First-principles data

Task: estimate the HSE06 result for S$_{4}$Se$_{2}$Ti$_{2}$V (space group #156) (remark: another spin order may be lower).
Answer: total magnetic moment per formula unit 1.07 μB